First-principles data

Y2InPb5 (I4/mmm)
functional: PBE
unit cell volume: 459.1 Å³
number of formula units Z: 2

Mg3Pb3Se5Te (P3m1)
functional: PBEsol
unit cell volume (12 atoms): 387.8 Å³

Ag7Pt2 (I4/mmm)
functional: r2SCAN
cell volume (Z = 2): 301.2 Å³

Rb2TlMo3F12 (C2/m)
functional: r2SCAN+U
cell volume (36 atoms): 678.6 Å³
volume per atom: 18.85 Å³

TaNbAsP (Imm2)
functional: PET-OMat-S (machine-learned potential)
unit-cell volume: 135.2 Å³
number of formula units Z: 2
volume per atom: 16.90 Å³

WPO4 (Amm2)
functional: PET-OMAD-S (machine-learned potential)
cell volume V (12 atoms): 187.2 Å³

KNa2AlF6 (R3)
functional: r2SCAN
conventional cell volume (hexagonal axes, Z = 3): 379.5 Å³
volume per atom: 12.65 Å³

PbSn3SeS3 (Amm2)
functional: PET-OMat-S (machine-learned potential)
unit cell volume (Z = 2): 424.6 Å³
volume per atom: 26.54 Å³

BaRuZn3 (Imma)
functional: r2SCAN
cell volume V: 444.2 Å³
number of atoms in the cell: 20

AgPbSi (P63/mmc)
functional: PBEsol
cell volume (6 atoms): 125.4 Å³

Li3TlSnSe4 (P2)
functional: r2SCAN
unit-cell volume: 259.6 Å³
number of atoms in the cell: 9

Li4BaSb2 (R-3m)
functional: r2SCAN+rVV10
cell volume V (hexagonal axes): 515.6 Å³
number of atoms in the cell: 21

Li4HgAs2 (P63/mmc)
functional: r2SCAN
conventional cell volume: 292.0 Å³
number of formula units Z: 2

ErCuSb2 (P4/nmm)
functional: r2SCAN
unit cell volume (8 atoms): 178.6 Å³

In5Al2AsSb6 (R3m)
functional: PBEsol
volume of the unit cell (hexagonal axes): 1347 Å³
number of formula units Z: 3
volume per atom: 32.06 Å³

Ti2SiMoC4 (P3m1)
functional: r2SCAN
cell volume (8 atoms): 98.42 Å³